| compound | space group | theory | remark | result |
|---|---|---|---|---|
| K2MgO4Pb | F-43m | PBE | - | volume of the unit cell 756.6 Å³; number of atoms in the cell 32; volume per atom 23.64 Å³ |
| Cs2AgIn3Te6 | C2/c | r²SCAN | - | unit cell volume 3937 Å³; number of formula units Z 8 |
| AuInSe2 | P3m1 | PBEsol | - | conventional cell volume (4 atoms) 110.3 Å³; volume per atom 27.58 Å³ |
| NbRuIrMo | Pmmm | LDA | - | conventional cell volume 58.99 Å³; number of atoms in the cell 4 |
| NaZn4AsP2 | R-3m | r²SCANh | - | unit-cell volume (hexagonal axes) 457.9 Å³; number of formula units Z 3 |
| V3W5 | Im-3m | r²SCAN+rVV10 | - | unit cell volume (Z = 2) 235.5 Å³; volume per atom 14.72 Å³ |
| Si4TaW | Cmme | PBE | - | unit-cell volume 342.2 Å³; number of formula units Z 4 |
| B3LaRh2 | P6/mmm | r²SCAN | - | cell volume V (Z = 1) 78.36 Å³; volume per atom 13.06 Å³ |
| SnTe4Zr | P2/m | rev-vdW-DF2 | - | volume of the conventional unit cell (Z = 1) 198.4 Å³ |
| PbSn3Ti12 | Imm2 | PET-MAD-S 1.6 (machine-learned potential) | - | unit-cell volume (Z = 2) 581.0 Å³ |
| CGe7Si8 | Pm | PBE | - | unit cell volume 328.4 Å³; number of atoms in the cell 16; volume per atom 20.53 Å³ |
| wurtzite HgS | - | PET-MAD-S 1.6 (machine-learned potential) | - | cell volume 104.7 Å³; number of atoms in the cell 4 |
| DyIrSi3 | I4mm | PET-OMat-S (machine-learned potential) | - | volume of the conventional unit cell (10 atoms) 172.1 Å³ |
| GeMg3Si | Pmc2_1 | TM | - | cell volume V (Z = 2) 189.2 Å³; volume per atom 18.92 Å³ |
| Pt3Ti5 | P6_3/mcm | r²SCAN | - | unit-cell volume 261.3 Å³; number of formula units Z 2 |
| La2SSe | R-3m | r²SCAN+rVV10 | - | cell volume (hexagonal axes) 320.0 Å³; number of formula units Z 3 |
| AlGaSb2 | P-4m2 | r²SCAN | - | volume of the unit cell 117.0 Å³; number of formula units Z 1 |
| Bi2CuSr | I4/mmm | r²SCAN+rVV10 | - | cell volume V (Z = 4) 441.6 Å³; volume per atom 27.60 Å³ |
| AuI | Cmcm | rev-vdW-DF2 | - | cell volume 269.4 Å³; number of formula units Z 4; volume per atom 33.67 Å³ |
| ThCr2Si2-type LaCo2P2 | I4/mmm | SevenNet-0 (machine-learned potential) | - | unit cell volume 160.0 Å³; number of formula units Z 2 |
| FeLaTe3 | Pm-3m | SevenNet-l3i5 (machine-learned potential) | - | unit-cell volume (5 atoms) 126.1 Å³ |
| Al4Ir3 | C2/m | PBE | - | unit cell volume (Z = 2) 243.6 Å³; volume per atom 17.40 Å³ |
| CaS3 | Pmm2 | PBEsol | doubtful: the k-mesh, or the interpolation on it, may be too coarse | unit cell volume 83.47 Å³; number of atoms in the cell 4; volume per atom 20.87 Å³ |
| YAuO2 | R-3m | PBEsol | - | unit cell volume (hexagonal axes, 12 atoms) 194.0 Å³ |